Sr2Ag2Hg2Nb3O10 (Cmmm) by r2SCAN+rVV10 → total magnetic moment per atom 0.00 μB per atom
SrSn(010) (Cmcm) on top of ThIr5(11-21) (P6/mmm) by r2SCAN+rVV10 → interfacial work of separation 2.40 J m⁻², minimum interfacial distance 2.70 Å, contact potential -2.38 eV
Ho4Ir3 (R-3m) by r2SCAN+D4 → formation energy -0.94 eV/atom
Mg4InSn4 (I4/m) by r2SCAN meta-GGA → density of states at the Fermi level 0.45 per eV per atom
orthorhombic Fe2Mo3O12 by r2SCAN+U → F_vib including zero-point energy at 50 K 71 meV/atom, F_vib including zero-point energy at 100 K 69 meV/atom, F_vib including zero-point energy at 200 K 58 meV/atom, F_vib including zero-point energy at 298 K 39 meV/atom, F_vib including zero-point energy at 600 K -53 meV/atom, F_vib including zero-point energy at 1000 K -229 meV/atom
C28H30N4NiO8 (P-1) by HSE06 hybrid DFT → theoretical bandgap 3.61 eV
Sn3PbF4Br4 (Cm) by r2SCAN+rVV10 → cell volume per atom 25.7 A^3/atom
Sr4GaRuO8 (Cmmm), at 300 K by r2SCAN meta-GGA → grain-interior phonon thermal conductivity parallel to a at 100 nm grain size 3.7 W/(m K), grain-interior phonon thermal conductivity parallel to b at 100 nm grain size 3.1 W/(m K), c-axis lattice thermal conductivity of a single 100 nm grain 3.6 W/(m K)
ScZr2Sn (Cmcm) by r2SCAN meta-GGA → unscreened intraband plasma energy 2.09 eV, lowest principal unscreened plasma frequency 1.05 eV, energy of the lowest-lying plasmon 15.43 eV, negative of the ratio of the real to the imaginary part of the permittivity at 633 nm 0.01, total solar absorptance of an opaque surface 44 %, VLT (10 nm film) 25 %
NaPuBr6 (R-3) by r2SCAN+U → maximum spin moment within an atomic sphere 3.74 μ_B
BaPt4In (F-43m) by MS-PBEl → formation energy -0.50 eV/atom
Sc3CoC4 on InAs(001) by r2SCAN with HSE06 band edges (remark: this method failed its lab check) → n-SBH -0.64 eV, p-SBH 0.89 eV
Ca2NiPd3As4 (P-4m2) by r2SCAN meta-GGA → density of states at the Fermi level 0.45 per eV per atom
Ca5Ag5Zn2 (C2/m) by r2SCAN meta-GGA → ε″ (interband, 3 eV) 3.3, ε″ (interband, 5 eV) 3.1
TaSnPtS6 (P1), V substituting for Ta, 1 in 4 by SOGGA (remark: doubtful: the cells may differ in a second way, such as a distortion that only some of them made, so their differences needn't come from the stated change) → electronic DOS in a window of about ±0.4 eV centered on the Fermi energy 0.268 states/eV per atom
Zr10Mo10B2C13 (P1), pair arrangement: intermediate by DFT-LDA (remark: doubtful: it includes the strain energy of another functional's geometry) → defect–defect interaction energy (negative if attractive) 0.325 eV